Calculated properties

1. tribarium silicate (Ba3SiO5) [I4/mcm]: r2SCAN meta-GGA unit cell volume 600.5 Å³, number of formula units Z 4
2. RuSi2 [Fm-3m]: LAK unit cell volume (Z = 4) 181.6 Å³
3. Ti6Ru6AsP5 [P-62m]: r2SCAN meta-GGA unit cell volume 250.0 Å³, number of atoms in the cell 18, volume per atom 13.89 Å³
4. BBi3O9Te [P6_3]: r2SCAN meta-GGA unit cell volume (28 atoms) 393.4 Å³
5. B2O3 [Cc]: r2SCAN meta-GGA unit cell volume 143.6 Å³, number of formula units Z 4
6. CuMgRhZr [P-42m]: MACE-MPA-0 (machine-learned potential) unit cell volume (16 atoms) 268.0 Å³
7. Al2In3N8ScY2 [Cmm2]: r2SCAN meta-GGA unit cell volume 386.5 Å³, number of formula units Z 2
8. Cd2S3Zn [P3m1]: r2SCAN meta-GGA unit cell volume (Z = 1) 140.2 Å³
9. Cl5Hg7InS6 [P-1]: AM05 unit cell volume (38 atoms) 1027 Å³, volume per atom 27.03 Å³
10. AlNiPd4Pt8 [R-3m]: r2SCAN meta-GGA unit cell volume (hexagonal axes, Z = 6) 1242 Å³
11. Ge2N8Si3Sn [Cc]: HSE06 hybrid DFT unit cell volume 669.8 Å³, number of formula units Z 4, volume per atom 11.96 Å³
12. Co2Gd2O7Sr [P2_1]: r2SCAN+U unit cell volume 582.2 Å³, number of atoms in the cell 48